Computed values

| compound | symmetry | functional | result |
|---|---|---|---|
| KGaSb4 | #62 | Boltzmann equation in r2SCAN+rVV10 | off-diagonal fraction κOD/κL at room temperature (BTE, r2SCAN) 4.58 %; lattice thermal conductivity anisotropy ratio κ_max/κ_min at room temperature (BTE, r2SCAN) 4.58; lattice thermal conductivity along the least conductive direction at room temperature (BTE, r2SCAN) 0.73 W/m-K; average phonon linewidth-to-frequency ratio at room temperature from the Boltzmann transport equation with r2SCAN 1.47 %; orientation-averaged phonon thermal conductivity at room temperature from r²SCAN Boltzmann transport calculations 1.63 W/m-K |
| orthorhombic Ba2SiO4 | Pnma | r²SCAN | O rms vibrational amplitude per axis at 0 K 6.5 pm; O rms vibrational amplitude per axis at room temperature 11.4 pm; Si rms vibrational amplitude per axis at 0 K 4.2 pm; Si rms vibrational amplitude per axis at room temperature 7.4 pm; Ba rms vibrational amplitude per axis at 0 K 3.8 pm; Ba rms vibrational amplitude per axis at room temperature 9.3 pm |